Computed values

| Compound | Symmetry | Method | Remark | Result |
|---|---|---|---|---|
| AuGe₆LuPt₅Ti₅ | Pmm2 | r2SCAN meta-GGA | - | magnetic moment 0.00 μB/formula unit |
| La₅OSi₃ | I4/mcm | r2SCAN meta-GGA | - | total spin moment 1.09 μB per formula unit |
| GaIn₇Sb₈ | P4̄m2 | HSE06+D3 | - | net moment 0.00 μB/formula unit |
| Ga₃Na₃O₁₂W₂ | Ia3̄d | r2SCAN meta-GGA | - | magnetic moment per formula unit 0.00 μB |
| BiAs2P7 | P21/c | HSE06 hybrid DFT | - | net moment per formula unit 0.00 μB |
| ZnAl4As2Se4 | C222 | r2SCAN+rVV10 | - | magnetic moment 0.00 μB/formula unit |
| FeNa₂O₄Sn | Pmn2₁ | PBE+U | another spin order may be lower | net moment 4.0 μB/formula unit |
| LaMg2Pd | Cmcm | r2SCAN meta-GGA | - | net moment m per formula unit 0.00 μB |
| AlNi₅ | Cmmm | DFT-LDA | - | total spin moment per formula unit 0.92 μB |
| Bi₃CsHg₄ | P4/mmm | DFT (PBE) | - | magnetic moment per formula unit 0.00 μB |
| rhombohedral iron(III) fluoride | R3̄c | r2SCAN+rVV10 | - | total spin moment per formula unit 0.00 μB |
| BaPPt | P6̄m2 | r2SCAN meta-GGA | - | total spin moment 0.00 μB per formula unit |